DFT results

PBEsol predicts that RbBaSrO6I in R3 has a volume of the conventional unit cell (hexagonal axes, Z = 3) of 546.6 Å³ and a volume per atom of 18.22 Å³.